Computed values

With r2SCAN + spin-orbit coupling, we obtain for positive charge carriers (holes) in Cs2H6TeO6Cl2 (space group P21/c, No. 14) (remark: The holes are so heavy that they may hop rather than move in bands, which the calculation assumes) a Seebeck coefficient at 900 K and a carrier concentration of 1e+18 cm⁻³ of 846 uV/K, a Seebeck coefficient at 900 K and a carrier concentration of 1e+19 cm⁻³ of 647 uV/K, a Seebeck coefficient at 900 K and a carrier concentration of 1e+20 cm⁻³ of 449 uV/K and a Seebeck coefficient at 900 K and a carrier concentration of 1e+21 cm⁻³ of 250 uV/K. With r²SCAN, we obtain for ZrFeB4 (space group Cmmm, No. 65) an incompressibility of 224 GPa. With HSE06 + spin-orbit coupling, we obtain for positive charge carriers (holes) in Ba2GeAs2 (space group P21/c, No. 14) a max. power factor/τ (T = 300 K) of 5.6 ×10¹⁰ W/(m K² s), a max. power factor/τ (T = 600 K) of 15 ×10¹⁰ W/(m K² s) and a max. power factor/τ (T = 900 K) of 20 ×10¹⁰ W/(m K² s). Calculations on Zr3TiO8 (space group I-42m) with r²SCAN yield a conduction-band density-of-states effective mass of 6.3 mₑ, a conduction-band effective DOS at 300 K of 4e+20 per cm³, an E_CB2 − E_CB1 of 0.15 eV, an effective hole mass of 2.3 mₑ, a density of states effective mass of holes of 3.8 mₑ and a 300 K effective density of valence-band states N_V of 1.9e+20 per cm³. With r²SCAN, we obtain for AgTa2F11 (space group Ibam, No. 72) a ⟨V_Bader⟩(Ag) of 18.6 Å3, a ⟨V_Bader⟩(Ta) of 8.8 Å3 and a ⟨V_Bader⟩(F) of 14.5 Å3. With r2SCAN shifted to the HSE06 gap, we obtain for Y2O2(O2) (space group C2/m, No. 12) a long-wavelength refractive index of 1.90, a high-frequency dielectric constant of 3.63, a refractive index at a wavelength of 589 nm of 1.93, a static electronic birefringence of 0.139, a birefringence at a wavelength of 589 nm of 0.148 and an Abbe number of 48. With r2SCAN+rVV10, we obtain for PbAl2Te4 (space group P4/nbm, No. 125) an electric field gradient V_zz at Pb of 5.37 ×10²¹ V/m², an asymmetry parameter of the electric field gradient at Pb of 0.00, an electric field gradient V_zz at Te of -14.4 ×10²¹ V/m² and an asymmetry parameter of the electric field gradient at Te of 0.98. With HSE, we obtain for LaBi7Sc7SbO24 (space group R3, No. 146) a computed VBM–CBM gap of 3.10 eV. Calculations on the (101) surface of TmVO4 (space group I41/amd) (ending in Tm over 2 O) with r²SCAN yield a change in distance of the outermost Tm atoms from the slab midplane on relaxation of -0.37 Å. Calculations on SrCoF5 (space group C2/c) with r2SCAN+U yield an electric field gradient V_zz at Sr of -2.36 ×10²¹ V/m², an asymmetry parameter of the electric field gradient at Sr of 0.27, a magnitude of C_Q(Sr) of 17.4 MHz, a highest ν_NQR(Sr) of 2.88 MHz, an electric field gradient V_zz at Co of 15.0 ×10²¹ V/m² and an asymmetry parameter of the electric field gradient at Co of 0.39. Calculations on electrons in BaGeO3 (space group P212121) with HSE06 + spin-orbit coupling yield a Seebeck coefficient at 300 K and a carrier concentration of 1e+18 cm⁻³ of -382 uV/K, a Seebeck coefficient at 300 K and a carrier concentration of 1e+19 cm⁻³ of -193 uV/K and a Seebeck coefficient at 300 K and a carrier concentration of 1e+20 cm⁻³ of -58 uV/K. With AMSET without the carriers' screening of phonons (r2SCAN's bands fitted to HSE06's, with spin-orbit coupling), we obtain for CdGe6Te7 (space group R3m) a μ_h (AMSET, 600 K) of 20 cm² V⁻¹ s⁻¹, a S (AMSET, p = 10¹⁹ cm⁻³, T = 600 K) of 354 uV/K, a hole drift mobility along the second-best axis at T = 600 K from AMSET of 25 cm² V⁻¹ s⁻¹, a hole POP scattering rate at 600 K (undoped crystal) of 115.2 per ps, a relative contribution of polar optical phonons to hole scattering in the pure crystal at 600 K of 80 % and an AMSET electrical conductivity at 600 K for a hole concentration of 10¹⁹ cm⁻³ of 31 S/cm. Calculations on a film of rhombohedral AlF3(01-12) on cubic Li2S(111) with r2SCAN+rVV10 with HSE06 band edges yield a hole barrier from the film into the substrate of -8.46 eV and an electron barrier from the substrate into the film of -2.04 eV. With optB86b-vdW, we obtain for B2Al5As4Sb3 (space group R3m, No. 160) (remark: doubtful: it includes the strain energy of another functional's geometry) an E_form of -0.01 eV atom⁻¹. Calculations on Ge2ICl3 (space group C2/m) with r2SCAN+rVV10 yield an electric field gradient V_zz at I of -33.9 ×10²¹ V/m², an asymmetry parameter of the electric field gradient at I of 0.03, a magnitude of C_Q(I) of 564 MHz and a highest ν_NQR(I) of 169 MHz. Calculations on cubic Cs2KMnF6 with GGA-PBE yield a spin magnetic moment μ_S on the manganese atom of 3.17 Bohr magnetons. Calculations on AgPdSbS3 (space group P212121, No. 19) with r²SCAN yield a ΔE_hull of 1 meV atom⁻¹, an E_coh of 3.39 eV atom⁻¹, a ρ_calc of 5.28 g cm⁻³ and a heat of formation with spin-orbit effects included of -0.326 eV atom⁻¹. Calculations on La6PdSe5 (space group C2/m) with r2SCAN+rVV10 yield a G-modulus of 32.6 GPa, a Young's modulus of 85.0 GPa, a Poisson's ratio σ of 0.30, a ρ_calc of 6.56 g cm⁻³, a bulk modulus (K) of 72.3 GPa and a universal anisotropy index A^U of 1.0. Calculations on KLi2AsBr6 (space group R-3, No. 148) with r2SCAN+rVV10 shifted to the HSE06 gap yield a direct absorption edge (α = 1 μm⁻¹) of 4.08 eV, a computed optical absorption onset relative to E_g of 0.10 eV, a direct absorption edge (α = 10 μm⁻¹) of 4.08 eV, an optical absorption coefficient for vertical transitions at a wavelength of 589 nm of 0.00 per μm and a limiting efficiency of a 0.5-micrometre-thick solar cell based on the direct absorption spectrum of 0.0 %. With r²SCAN, we obtain for Pb2MgS3 (space group P-3m1, No. 164) a lowest zone-centre optic mode frequency (negative when imaginary) of 46.02 cm⁻¹, a Tr(κ_L)/3 at 300 K of 1.313 W/(m K), a κ_L (⊥ c, 300 K) of 1.189 W/(m K), a c-axis κ_lat at 300 K of 1.560 W/(m K) and a mean phonon thermal conductivity κ_ph at 300 K, excluding phonon-isotope scattering of 1.315 W/(m K). Calculations on CuC4N2H4Cl2 (space group C2/m, No. 12) with r2SCAN+rVV10 yield an rms vibrational amplitude of N in the a direction at 298 K of 0.133 Å, an rms vibrational amplitude of N in the b direction at 298 K of 0.086 Å, a u_rms,∥c(N, 298 K) of 0.145 Å, an rms vibrational amplitude of H in the a direction at 298 K of 0.162 Å, an rms vibrational amplitude of H in the b direction at 298 K of 0.157 Å and a u_rms,∥c(H, 298 K) of 0.256 Å. With r2SCAN+rVV10, we obtain for Tl5PaS6 (space group C2/m) a real part of the dielectric function at 633 nm of 8.2 and an imaginary dielectric function ε_2(633 nm) of 5.4. With r²SCAN, we obtain for MgAl2SiO6 (space group P2/c, No. 13) a computed VBM–CBM gap of 5.38 eV. Calculations on MnMo2O8 (space group P-1, No. 2) with r2SCAN+U+rVV10 yield a ΔE_hull of 68 meV atom⁻¹ and a ρ_calc of 4.50 g cm⁻³. Calculations on KNa2PO3S (space group Cm, No. 8) (-1.5% (001) biaxial strain) with MACE-MPA-0 (machine-learned potential) yield an energy relative to the unstrained structure of 1.289 meV atom⁻¹ and a mean biaxial stress (tension positive) of -0.815 GPa. Calculations on NaMg3Al6Si6O18(BO3)3(OH)4 (space group R3m) with r²SCAN yield a band-gap shift per unit pressure of 45.4 meV/GPa, a computed dE_g/d ln V of -5.47 eV, a computed a_V (lowest direct gap) of -5.32 eV and a bulk modulus (K) of 121 GPa. Calculations on Tl2Ca(SeO3)2 (space group C2/m, No. 12) with r2SCAN+rVV10 yield an electric field gradient V_zz at Se of -33.1 ×10²¹ V/m² and an asymmetry parameter of the electric field gradient at Se of 0.03. Calculations on Ca9In3O2 (space group C2/m, No. 12) with r²SCAN yield a d ln M/d ln V of 0.75 and a bulk modulus (K) of 41.4 GPa. Calculations on the (110) Cr2GeS4 surface (space group Fd-3m, No. 227) (outermost layer a half layer of Cr, subsurface S) with r²SCAN yield a change in distance of the outermost Cr atoms from the slab midplane on relaxation of -0.57 Å. With r2SCAN+rVV10, we obtain for K3Y3HfSe8 (space group R-3m, No. 166) an avg. Bader charge (K) of 0.81 e, an avg. Bader charge (Y) of 1.97 e, an avg. Bader charge (Hf) of 2.15 e and an avg. Bader charge (Se) of -1.31 e. Calculations on La2CrIr3As4 (space group P-4m2, No. 115) with r²SCAN yield a computed VBM–CBM gap of 0.00 eV. With r2SCAN+rVV10, we obtain for the (001) BaSnS2 surface (space group P21/c, No. 14) (outermost layer S, subsurface Sn, from the bulk band edges) a surface electron affinity (EA) of 2.44 eV.